HoIr2 (Fd-3m), (111) surface, ending in half a plane of Ho over 3 Ir by r²SCAN → workfunction 3.15 eV
Sr$_6$Rh$_5$O$_{15}$(21$\bar{3}$1) (R32), terminated by O (out of RhO$_2$), with Sr (out of SrO), half a plane of O, Rh, SrO, RhO, 2 O and RhO$_2$ beneath by r²SCAN → workfunction 3.89 eV
Fe$_5$Pt(0 2 1) (Cmmm) by r²SCAN → workfunction 3.94 eV
Cu3VTe3Se (R3m), (0001) surface, ending in 3 Cu over Se by r²SCAN → workfunction 5.56 eV
CoGa$_4$(1 1 0) (Im$\bar{3}$m), terminated by half a plane of Ga, with CoGa$_2$ beneath by r²SCAN → workfunction 4.18 eV
Pd$_2$Be(1 0 3) (I4/mmm), Pd-terminated, with Be beneath by r²SCAN → workfunction 4.88 eV
full-Heusler ScNi$_2$In(1 1 1), terminated by half a plane of Ni, with In beneath by r²SCAN → workfunction 4.28 eV
Ag2Cu3, (101) film, about 8 Å thick by HSE12 → workfunction 4.14 eV
Sc$_5$CoAg$_4$(1 1 0) (P4/mmm), 9.2 Å thick film by PBEsol → workfunction 3.59 eV
LaAuGe (P63mc), (0001) surface, ending in Au over Ge by r²SCAN → workfunction 5.15 eV
orthorhombic B3Ir4Zn (011) surface (Pmmm), outermost layer Ir, subsurface B, Ir, B, Ir and B by r²SCAN → workfunction 4.94 eV
TiMnAl$_2$(1 0 0) (P4/mmm), terminated by half a plane of Al, with TiMn beneath by r²SCAN → workfunction 4.09 eV
Nd$_2$V$_3$O$_{10}$(0 0 1) (I4/mmm) by r²SCAN → workfunction 7.03 eV
pyrite-type RhSe2 (Pa-3), (111) surface, ending in 3 Se over Se by r²SCAN → workfunction 5.62 eV
HoRh2Ge2 (I4/mmm), (105) surface by r²SCAN → workfunction 4.05 eV
BaSb$_2$(0 0 1) (P2$_1$/m), Sb-terminated, with Ba beneath by r2SCAN+rVV10 → workfunction 3.13 eV